Computed values

## R-3m Cs$_2$O (0001) grown on R-3m YOF (0001)
r²SCAN+rVV10 with HSE06 band edges results
valence offset (film less substrate): 5.06 eV
conduction offset (film less substrate): 0.67 eV

## Li$_3$LaBi$_2$ (P-3m1), temperature: 300 K
r2SCAN meta-GGA results
lattice thermal conductivity (a): 3.9 W/(m K)
lattice thermal conductivity (b): 3.9 W/(m K)
lattice thermal conductivity (c): 3.1 W/(m K)

## SrYAgTe$_2$Se (Cmcm)
r²SCAN+rVV10 and r²SCAN results
electron Frohlich coupling: 1.29
electron polaron binding: 28 meV
electron polaron mass: 0.70 m_e
hole Frohlich coupling: 1.14
hole polaron binding: 25 meV
hole polaron mass: 0.50 m_e

## ZrSi$_2$ (C2/c), lead dopant on a silicon site (Pb$_{Si}$) (next to 4 Si and 4 Zr), 1 in every 20 substituted
DFT (PBEsol) results
density of states within about 0.4 eV of the Fermi level: 0.282 states/eV per atom